{"compound": "LaAs2P3", "space_group": "#11", "method": "r2SCAN with spin–orbit coupling", "remark": "The undoped crystal's own electrons and holes change the coefficient by 10 μV/K or more up to 10²⁰ per cm³ at 300 K, up to 10²⁰ at 600 K and up to 10²⁰ at 900 K, and the second set's often at heavier doping and lower temperature too. Those values, of which some even have their sign reversed, hang on the overlap, and on giving electrons and holes the same relaxation time. r2SCAN can close a real gap. HSE06 gives these bands a gap of 0.09 eV", "Seebeck coefficient along the most conductive principal axis at 300 K without doping [μV K⁻¹]": 95, "Seebeck coefficient along the most conductive principal axis at 600 K without doping [μV K⁻¹]": 97, "Seebeck coefficient along the most conductive principal axis at 900 K without doping [μV K⁻¹]": 88, "intrinsic Seebeck coefficient along the second most conductive axis at 300 K [μV K⁻¹]": -72, "intrinsic Seebeck coefficient along the second most conductive axis at 600 K [μV K⁻¹]": -81, "intrinsic Seebeck coefficient along the second most conductive axis at 900 K [μV K⁻¹]": -83}
{"compound": "wurtzstannite Cu2HgGeS4", "method": "HSE06 with spin–orbit coupling", "thermoelectric power of the undoped crystal parallel to the a axis at 900 K [μV K⁻¹]": -455, "undoped b-axis Seebeck coefficient at 900 K [μV K⁻¹]": -475, "c-axis Seebeck coefficient αc (undoped, T = 900 K) [μV K⁻¹]": -508}
{"compound": "pyrite-type OsS2", "space_group": "Pa-3", "method": "HSE06 with spin–orbit coupling", "Seebeck coefficient at zero doping and T = 600 K [μV K⁻¹]": -438, "Seebeck coefficient at zero doping and T = 900 K [μV K⁻¹]": -302}
{"compound": "Sr2Bi", "space_group": "I4/mmm", "method": "r2SCAN with spin–orbit coupling", "remark": "The undoped crystal's own electrons and holes change the coefficient by 10 μV/K or more up to 10²⁰ per cm³ at 300 K, up to 10²¹ at 600 K and up to 10²¹ at 900 K, and the second set's often at heavier doping and lower temperature too. Those values, of which some even have their sign reversed, hang on the overlap, and on giving electrons and holes the same relaxation time. r2SCAN can close a real gap. HSE06 gives these bands no gap", "Seebeck coefficient at zero doping and T = 600 K [μV K⁻¹]": 2, "Seebeck coefficient at zero doping and T = 900 K [μV K⁻¹]": -12}
{"compound": "Ag4SnP10", "space_group": "#160", "method": "r2SCAN with spin–orbit coupling", "remark": "The undoped crystal's own electrons and holes change the coefficient by 10 μV/K or more up to 10²⁰ per cm³ at 300 K, up to 10²⁰ at 600 K and up to 10²⁰ at 900 K, and the second set's often at heavier doping and lower temperature too. Those values, of which some even have their sign reversed, hang on the overlap, and on giving electrons and holes the same relaxation time. r2SCAN can close a real gap. HSE06 gives these bands no gap", "thermoelectric power of the undoped crystal parallel to the a axis at 300 K [μV K⁻¹]": 14, "thermoelectric power of the undoped crystal parallel to the a axis at 600 K [μV K⁻¹]": 17, "thermoelectric power of the undoped crystal parallel to the a axis at 900 K [μV K⁻¹]": 10, "c-axis Seebeck coefficient αc (undoped, T = 300 K) [μV K⁻¹]": -24, "c-axis Seebeck coefficient αc (undoped, T = 600 K) [μV K⁻¹]": -47, "c-axis Seebeck coefficient αc (undoped, T = 900 K) [μV K⁻¹]": -68}
{"compound": "Sr3Sc2Bi4", "space_group": "#12", "method": "r2SCAN with spin–orbit coupling", "remark": "The undoped crystal's own electrons and holes change the coefficient by 10 μV/K or more up to 10¹⁸ per cm³ at 300 K, up to 10²⁰ at 600 K and up to 10²⁰ at 900 K, and the second set's often at heavier doping and lower temperature too. Those values hang on the gap, and on giving electrons and holes the same relaxation time. r2SCAN usually makes a gap too narrow", "Seebeck coefficient along the most conductive principal axis at 300 K without doping [μV K⁻¹]": 222, "Seebeck coefficient along the most conductive principal axis at 600 K without doping [μV K⁻¹]": 144, "Seebeck coefficient along the most conductive principal axis at 900 K without doping [μV K⁻¹]": 95, "intrinsic Seebeck coefficient along the second most conductive axis at 300 K [μV K⁻¹]": 213, "intrinsic Seebeck coefficient along the second most conductive axis at 600 K [μV K⁻¹]": 239, "intrinsic Seebeck coefficient along the second most conductive axis at 900 K [μV K⁻¹]": 198}
{"compound": "LiDyGe", "space_group": "#189", "method": "r2SCAN with spin–orbit coupling", "remark": "The undoped crystal's own electrons and holes change the coefficient by 10 μV/K or more up to 10²⁰ per cm³ at 300 K, up to 10²⁰ at 600 K and up to 10²¹ at 900 K, and the second set's often at heavier doping and lower temperature too. Those values, of which some even have their sign reversed, hang on the overlap, and on giving electrons and holes the same relaxation time. r2SCAN can close a real gap. In the DFT code and without spin-orbit coupling, HSE06 gives these bands no gap", "Seebeck coefficient at zero doping and T = 300 K [μV K⁻¹]": -41, "Seebeck coefficient at zero doping and T = 600 K [μV K⁻¹]": -35, "Seebeck coefficient at zero doping and T = 900 K [μV K⁻¹]": -27}
{"compound": "Cu2WSe4", "space_group": "#111", "method": "HSE06 with spin–orbit coupling", "thermoelectric power of the undoped crystal parallel to the a axis at 900 K [μV K⁻¹]": 256, "c-axis Seebeck coefficient αc (undoped, T = 900 K) [μV K⁻¹]": -268}
{"compound": "ordered In0.75Al0.25Sb", "space_group": "#121", "method": "HSE06 with spin–orbit coupling", "Seebeck coefficient at zero doping and T = 600 K [μV K⁻¹]": -394, "Seebeck coefficient at zero doping and T = 900 K [μV K⁻¹]": -272}
{"compound": "NbSb2", "space_group": "#12", "method": "r2SCAN with spin–orbit coupling", "remark": "The undoped crystal's own electrons and holes change the coefficient by 10 μV/K or more up to 10²⁰ per cm³ at 300 K, up to 10²¹ at 600 K and up to 10²¹ at 900 K, and the second set's often at heavier doping and lower temperature too. Those values, of which some even have their sign reversed, hang on the overlap, and on giving electrons and holes the same relaxation time. HSE06 gives these bands no gap", "intrinsic S at T = 300 K along the principal axis with the smallest σ [μV K⁻¹]": 9, "intrinsic S at T = 600 K along the principal axis with the smallest σ [μV K⁻¹]": 14, "intrinsic S at T = 900 K along the principal axis with the smallest σ [μV K⁻¹]": 20}
{"compound": "Cu2MgTiSe4", "space_group": "#121", "method": "r2SCAN with spin–orbit coupling", "remark": "The undoped crystal's own electrons and holes change the coefficient by 10 μV/K or more up to 10¹⁸ per cm³ at 600 K and up to 10¹⁹ at 900 K, and the second set's often at heavier doping and lower temperature too. Those values hang on the gap, and on giving electrons and holes the same relaxation time. r2SCAN usually makes a gap too narrow. HSE06 gives these bands a gap of 1.71 eV", "thermoelectric power of the undoped crystal parallel to the a axis at 600 K [μV K⁻¹]": -46, "thermoelectric power of the undoped crystal parallel to the a axis at 900 K [μV K⁻¹]": 16, "c-axis Seebeck coefficient αc (undoped, T = 600 K) [μV K⁻¹]": -353, "c-axis Seebeck coefficient αc (undoped, T = 900 K) [μV K⁻¹]": -170}
{"compound": "Li2La2Si3", "space_group": "#63", "method": "r2SCAN with spin–orbit coupling", "remark": "The undoped crystal's own electrons and holes change the coefficient by 10 μV/K or more up to 10²⁰ per cm³ at 300 K, up to 10²¹ at 600 K and up to 10²¹ at 900 K, and the second set's often at heavier doping and lower temperature too. Those values, of which some even have their sign reversed, hang on the overlap, and on giving electrons and holes the same relaxation time. r2SCAN can close a real gap. HSE06 gives these bands no gap", "thermoelectric power of the undoped crystal parallel to the a axis at 300 K [μV K⁻¹]": -16, "thermoelectric power of the undoped crystal parallel to the a axis at 600 K [μV K⁻¹]": -22, "thermoelectric power of the undoped crystal parallel to the a axis at 900 K [μV K⁻¹]": -19, "undoped b-axis Seebeck coefficient at 300 K [μV K⁻¹]": 3, "undoped b-axis Seebeck coefficient at 600 K [μV K⁻¹]": -1, "undoped b-axis Seebeck coefficient at 900 K [μV K⁻¹]": -12}
{"compound": "K2SiAs2", "space_group": "#72", "method": "HSE06 with spin–orbit coupling", "Seebeck coefficient at zero doping and T = 900 K [μV K⁻¹]": -198}
{"compound": "SrIr2Ge2", "space_group": "#139", "method": "HSE06 with spin–orbit coupling", "Seebeck coefficient at zero doping and T = 300 K [μV K⁻¹]": -1, "Seebeck coefficient at zero doping and T = 600 K [μV K⁻¹]": -1, "Seebeck coefficient at zero doping and T = 900 K [μV K⁻¹]": -2}
{"compound": "WSe2", "space_group": "#187", "method": "r2SCAN with spin–orbit coupling", "remark": "The undoped crystal's own electrons and holes change the coefficient by 10 μV/K or more up to 10¹⁸ per cm³ at 900 K, and the second set's often at heavier doping and lower temperature too. Those values hang on the gap, and on giving electrons and holes the same relaxation time. r2SCAN usually makes a gap too narrow. HSE06 gives these bands a gap of 1.42 eV", "c-axis Seebeck coefficient αc (undoped, T = 600 K) [μV K⁻¹]": -386}
{"compound": "Ga5As3S3", "space_group": "#25", "method": "HSE06 with spin–orbit coupling", "Seebeck coefficient at zero doping and T = 900 K [μV K⁻¹]": -172}
{"compound": "CuZn2GaTe4", "space_group": "I-42m", "method": "r2SCAN with spin–orbit coupling", "remark": "The undoped crystal's own electrons and holes change the coefficient by 10 μV/K or more up to 10¹⁸ per cm³ at 900 K, and the second set's often at heavier doping and lower temperature too. Those values hang on the gap, and on giving electrons and holes the same relaxation time. r2SCAN usually makes a gap too narrow. HSE06 gives these bands a gap of 1.54 eV", "thermoelectric power of the undoped crystal parallel to the a axis at 600 K [μV K⁻¹]": -318, "thermoelectric power of the undoped crystal parallel to the a axis at 900 K [μV K⁻¹]": -195, "c-axis Seebeck coefficient αc (undoped, T = 600 K) [μV K⁻¹]": -189, "c-axis Seebeck coefficient αc (undoped, T = 900 K) [μV K⁻¹]": -54}
{"compound": "TlC3H2Se", "space_group": "#2", "method": "HSE06 with spin–orbit coupling", "Seebeck coefficient along the most conductive principal axis at 900 K without doping [μV K⁻¹]": -764, "intrinsic Seebeck coefficient along the second most conductive axis at 900 K [μV K⁻¹]": 599, "intrinsic S at T = 900 K along the principal axis with the smallest σ [μV K⁻¹]": -46}
{"compound": "Bi2TeI", "space_group": "#166", "method": "r2SCAN with spin–orbit coupling", "remark": "The undoped crystal's own electrons and holes change the coefficient by 10 μV/K or more up to 10²⁰ per cm³ at 300 K, up to 10²⁰ at 600 K and up to 10²¹ at 900 K, and the second set's often at heavier doping and lower temperature too. Those values, of which some even have their sign reversed, hang on the overlap, and on giving electrons and holes the same relaxation time. r2SCAN can close a real gap. HSE06 gives these bands no gap", "thermoelectric power of the undoped crystal parallel to the a axis at 300 K [μV K⁻¹]": -14}
{"compound": "Th2B2C3", "space_group": "Pnnm", "method": "HSE06 with spin–orbit coupling", "c-axis Seebeck coefficient αc (undoped, T = 300 K) [μV K⁻¹]": -13, "c-axis Seebeck coefficient αc (undoped, T = 600 K) [μV K⁻¹]": -21, "c-axis Seebeck coefficient αc (undoped, T = 900 K) [μV K⁻¹]": -27}
{"compound": "Bi2SeS2", "space_group": "#166", "method": "HSE06 with spin–orbit coupling", "thermoelectric power of the undoped crystal parallel to the a axis at 300 K [μV K⁻¹]": -684, "thermoelectric power of the undoped crystal parallel to the a axis at 600 K [μV K⁻¹]": -335, "thermoelectric power of the undoped crystal parallel to the a axis at 900 K [μV K⁻¹]": -230, "c-axis Seebeck coefficient αc (undoped, T = 600 K) [μV K⁻¹]": 424, "c-axis Seebeck coefficient αc (undoped, T = 900 K) [μV K⁻¹]": 441}
{"compound": "Ba2ZnZrS5", "space_group": "#36", "method": "r2SCAN with spin–orbit coupling", "remark": "The undoped crystal's own electrons and holes change the coefficient by 10 μV/K or more up to 10¹⁸ per cm³ at 900 K, and the second set's often at heavier doping and lower temperature too. Those values hang on the gap, and on giving electrons and holes the same relaxation time. r2SCAN usually makes a gap too narrow. HSE06 gives these bands a gap of 1.78 eV", "Seebeck coefficient at zero doping and T = 600 K [μV K⁻¹]": -595, "Seebeck coefficient at zero doping and T = 900 K [μV K⁻¹]": -465}
{"compound": "YAuTe2", "space_group": "Amm2", "method": "r2SCAN with spin–orbit coupling", "remark": "The undoped crystal's own electrons and holes change the coefficient by 10 μV/K or more up to 10²¹ per cm³ at 300 K, up to 10²¹ at 600 K and up to 10²¹ at 900 K, and the second set's often at heavier doping and lower temperature too. Those values, of which some even have their sign reversed, hang on the overlap, and on giving electrons and holes the same relaxation time. r2SCAN can close a real gap. HSE06 gives these bands no gap", "Seebeck coefficient at zero doping and T = 300 K [μV K⁻¹]": -1, "Seebeck coefficient at zero doping and T = 600 K [μV K⁻¹]": -3, "Seebeck coefficient at zero doping and T = 900 K [μV K⁻¹]": -4}
{"compound": "ordered Hg0.5Zn0.5Se", "space_group": "#122", "method": "HSE06 with spin–orbit coupling", "thermoelectric power of the undoped crystal parallel to the a axis at 600 K [μV K⁻¹]": -597, "thermoelectric power of the undoped crystal parallel to the a axis at 900 K [μV K⁻¹]": -390, "c-axis Seebeck coefficient αc (undoped, T = 600 K) [μV K⁻¹]": -577, "c-axis Seebeck coefficient αc (undoped, T = 900 K) [μV K⁻¹]": -374}